We ran r2SCAN+U on monoclinic CuFeAsO6 (C2/c) (600 K) and found that its cutoff frequency for 50% of the phonon heat transport in 100 nm grains is 102 1/cm and its cutoff frequency for 90% of the phonon heat transport in 100 nm grains is 315 1/cm.